1. Fe1 Ge1 Ni2 in Fm-3m, cubic: LDA (remark: other calculations of this phase find no net moment) total magnetic moment per formula unit 2.83 μ_B
2. B25 Rh4 Zr11 in P-3m1, trigonal: r2SCAN M_tot 0.00 μB per formula unit
3. Fe1 Ni1 S2 V2 in Pm, monoclinic: PBE (remark: another spin order may be lower) M_tot 0.91 μB per formula unit
4. In1 Na2 Pt1 in F-43m, cubic: r2SCAN magnetic moment 0.00 μB/formula unit
5. Ca1 Li2 O1 in P3m1, trigonal: r2SCAN magnetic moment per formula unit 0.00 μB
6. Fe1 O2 Sr1 in P4/mmm, tetragonal: PBEsol (remark: other calculations of this phase find no net moment) total spin moment 3.02 μB/formula unit
7. Bi1 Fe1 V1 in P63/mmc, hexagonal: HSE06 (remark: doubtful: the cell isn't fully relaxed; another spin order may be lower) M_tot 5.98 μB per formula unit
8. H3 O3 Pb1 in P1, triclinic: r2SCAN total magnetic moment per formula unit 0.00 μB
9. Al2 Ca4 Ga4 O14 in Cm, monoclinic: HSE06 magnetic moment 0.00 μB/formula unit
10. Nb1 O8 Rb3 in I-42m, tetragonal: r²SCANh magnetic moment 0.00 μB/formula unit
11. Co1 Cu1 in P3m1, trigonal: optB88-vdW total magnetic moment per formula unit 1.52 μB
12. AgCu2MnSe4 in Fmm2: OFR2 (remark: another spin order may be lower) total magnetic moment 2.16 μB/formula unit
13. Co1 Mg2 Mn1 N2 Ni4 in I4/mmm, tetragonal: r2SCAN (remark: not the ground state) magnetic moment 5.37 μB/formula unit
14. TiNbC2 in R-3m: r2SCAN total spin moment per formula unit 0.00 μB
15. RhCo2Ni in P3m1: PBEsol (remark: another spin order may be lower) total magnetic moment per formula unit 4.62 μ_B
16. ZnBe3Te4 in Cm: r2SCAN net magnetic moment 0.00 μB per formula unit